With Boltzmann equation in r2SCAN+rVV10, with Mg's mass set to 87.6, we obtain for Mg2Al2S5 (space group P-3m1) (temperature: 300, mass of: Mg, mass: 87.6) a relative coherence contribution to the lattice thermal conductivity at 300 K (BTE, r2SCAN, one element's mass changed) of 1.72 %, a relative weight of four-phonon processes in the scattering of heat-conducting phonons at 300 K after changing the mass of one atomic species (r2SCAN Boltzmann transport) of 6.9 %, a Λ50 at 300 K (phonon BTE, r2SCAN, mass of one element changed) of 30.5 nm, a κL along a at 300 K (BTE, r2SCAN, one element's mass modified) of 10.86 W/mK, a phonon thermal conductivity along the b axis at T = 300 K from r²SCAN Boltzmann transport calculations with the mass of one atomic species modified of 10.86 W/mK and a lattice thermal conductivity along the c axis at 300 K (BTE, r2SCAN, one element's mass modified) of 1.33 W/mK.
With Boltzmann equation in r2SCAN+rVV10, with Mo's mass set to 183.8, we obtain for MoSeS (space group P-3m1) (temperature: 300, mass of: Mo, mass: 183.8) a relative coherence contribution to the lattice thermal conductivity at 300 K (BTE, r2SCAN, one element's mass changed) of 0.09 %, a relative weight of four-phonon processes in the scattering of heat-conducting phonons at 300 K after changing the mass of one atomic species (r2SCAN Boltzmann transport) of 2.2 %, a Λ50 at 300 K (phonon BTE, r2SCAN, mass of one element changed) of 150.9 nm, a κL along a at 300 K (BTE, r2SCAN, one element's mass modified) of 63.60 W/mK, a phonon thermal conductivity along the b axis at T = 300 K from r²SCAN Boltzmann transport calculations with the mass of one atomic species modified of 63.60 W/mK and a lattice thermal conductivity along the c axis at 300 K (BTE, r2SCAN, one element's mass modified) of 1.01 W/mK.
Calculations on Dy₂Pt₂O₇ pyrochlore (temperature: 300, mass of: Pt, mass: 118.7) with Boltzmann equation in r2SCAN, with Pt's mass set to 118.7 yield a relative coherence contribution to the lattice thermal conductivity at 300 K (BTE, r2SCAN, one element's mass changed) of 2.98 %, a relative weight of four-phonon processes in the scattering of heat-conducting phonons at 300 K after changing the mass of one atomic species (r2SCAN Boltzmann transport) of 4.3 %, a Λ50 at 300 K (phonon BTE, r2SCAN, mass of one element changed) of 216.3 nm, a κL along a at 300 K (BTE, r2SCAN, one element's mass modified) of 14.19 W/mK, a phonon thermal conductivity along the b axis at T = 300 K from r²SCAN Boltzmann transport calculations with the mass of one atomic species modified of 14.19 W/mK and a lattice thermal conductivity along the c axis at 300 K (BTE, r2SCAN, one element's mass modified) of 14.19 W/mK.
With Boltzmann equation in r2SCAN+rVV10, with Sr's mass set to 40.1, we obtain for Sr2AsCl (space group R-3m) (temperature: 300, mass of: Sr, mass: 40.1) a relative coherence contribution to the lattice thermal conductivity at 300 K (BTE, r2SCAN, one element's mass changed) of 5.83 %, a relative weight of four-phonon processes in the scattering of heat-conducting phonons at 300 K after changing the mass of one atomic species (r2SCAN Boltzmann transport) of 19.8 %, a Λ50 at 300 K (phonon BTE, r2SCAN, mass of one element changed) of 9.0 nm, a κL along a at 300 K (BTE, r2SCAN, one element's mass modified) of 2.18 W/mK, a phonon thermal conductivity along the b axis at T = 300 K from r²SCAN Boltzmann transport calculations with the mass of one atomic species modified of 2.18 W/mK and a lattice thermal conductivity along the c axis at 300 K (BTE, r2SCAN, one element's mass modified) of 1.43 W/mK.